DFT results

We ran r2SCAN on La3RhSn3Ge2 in No. 189 and found that its permittivity at 633 nm (ε1) is 4.2 and its permittivity at 633 nm (ε2) is 18.
We ran r2SCAN with HSE06 band edges on the point defect Ga_Nb in gallium niobate in No. 12 and found that its transition level above valence band (-1/-2) is 2.40 eV and its transition level below conduction band (-1/-2) is 2.72 eV.
When AgNiO3 in Cmmm is calculated with r2SCAN, the net moment is 0.00 μB/atom.
We ran r2SCAN on MgPdZn6 in No. 12 (remark: elastically unstable) and found that its elastic constant (C11) is 172 GPa, its elastic constant (C12) is 62.6 GPa, its elastic constant (C13) is 49.6 GPa, its elastic constant (C22) is 198 GPa, its elastic constant (C23) is 41.6 GPa and its elastic constant (C33) is 108 GPa.
We ran r2SCAN on BiScNpO6 in No. 163 and found that its energy above hull is 51 meV/atom, its cohesive energy is 5.84 eV/atom, its density is 7.55 g/cm³ and its formation energy with spin-orbit coupling is -2.733 eV/atom.
We ran r2SCAN on Rb2HgO2 in No. 139 (at 300 K) and found that its frequency below which heat is carried (50%) is 39 cm-1 and its frequency below which heat is carried (90%) is 85 cm-1.
We ran r2SCAN on Cd5ZnSeTe5 in Cm and found that its lattice constant a is 16.80 Å, its lattice constant b is 4.520 Å and its lattice constant c is 10.83 Å.
When Fe3Ge2O8 in No. 64 is calculated with HSE06, the energy of formation is -1.68 eV/atom.